Simulation summary

At the r2SCAN meta-GGA level, the (111) Cu3Au-type Mg3In surface shows a workfunction of 3.79 eV.
According to r2SCAN meta-GGA, κ-Zr9Mo4Fe has a number of electrons in occupied 4d states per Zr atom of 3.0, an occupied Zr 4d band center relative to the Fermi level of -1.57 eV, a number of electrons in occupied 4d states per Mo atom of 5.3, an occupied Mo 4d band center relative to the Fermi level of -2.05 eV, a number of electrons in occupied 3d states per Fe atom of 6.9 and an occupied Fe 3d band center relative to the Fermi level of -1.87 eV.